rhombohedral Sc2CBi in No. 166 by r²SCAN -> average interband dielectric loss factor ε″ over the 800–2500 nm band 28
melt-quenched amorphous 68.4SiO2·23B2O3·8.6Al2O3 by r²SCAN (remark: a learned potential made the glass) -> static k value 3.98
Li2MgSiTe4 in I-4, on the lattice of Li2MgGeTe4 by BEEF-vdW -> calculated energy gap 1.75 eV
monoclinic Ga2TeSe2 in No. 9 by r2SCAN+rVV10 -> stiffness matrix element C11 59.7 GPa, stiffness matrix element C12 16.7 GPa, stiffness matrix element C13 14.0 GPa, stiffness matrix element C22 46.6 GPa, stiffness matrix element C23 20.3 GPa, stiffness matrix element C33 88.7 GPa
monoclinic CoGeO3 in No. 15, 300 K by r2SCAN+U -> κL ∥ a (within one 100 nm grain) 4.7 W/m·K, b-axis κph within one 100 nm crystallite 4.2 W/m·K, phonon thermal conductivity in the c direction inside one 100 nm grain 6.9 W/m·K
tetragonal Ca2Au5Sn in No. 107 by r²SCAN -> ρλ product along the least favorable axis 21.4 ×10⁻¹⁶ Ω m²
rhombohedral Mg4HgS5 in No. 160 by r2SCAN + spin-orbit coupling -> S (undoped, τ ∝ 1/DOS, 900 K) -907 uV/K
tetragonal ZnIn2GeN4 in No. 121 by r²SCAN -> Kurtz–Perry effective second-harmonic generation coefficient dKP 5.06 pm/V, maximum SHG coefficient d for parallel pump and harmonic polarizations 6.91 pm/V, Miller's delta 0.023 pm/V
monoclinic La3Cu4Zn7 in No. 12 by r²SCAN -> ε2^inter(3 eV) 8.9, ε2^inter(5 eV) 6.9
BaC2O2N2 in R-3c by r²SCAN -> hydrostatic pressure coefficient of the energy gap 9.8 meV/GPa, calculated ∂Eg/∂(ln V) -0.41 eV, calculated volume deformation potential of the minimum direct band gap -0.32 eV, B 42.1 GPa
Y3Se in R-3m by r2SCAN+rVV10 -> stiffness matrix element C11 105 GPa, stiffness matrix element C12 23.7 GPa, stiffness matrix element C13 29.0 GPa, stiffness matrix element C33 114 GPa, stiffness matrix element C44 31.5 GPa, stiffness matrix element C14 16.9 GPa
YAu2(SO4)4 in C2/m by r²SCAN -> O 2p electron count per atom (filled states) 4.8, occupied O 2p band center relative to the valence band maximum -4.68 eV
orthorhombic Nb5Ag in No. 65 by r²SCAN -> atomic volume 17.8 Å³ per atom
orthorhombic VSbSe3 in No. 62 by r2SCAN+rVV10 -> magnitude of the Sb quadrupole coupling constant 291 MHz, position of the highest-frequency peak in the antimony NQR spectrum 86.3 MHz
rhombohedral Ca5Pu3N8 in No. 166 by HSE -> calculated smallest direct gap 0.65 eV
tetragonal Sc4FeAg3 in No. 123 by r²SCAN -> perceptual lightness L* 70, color coordinate a* 6, CIE b* 1, C* 7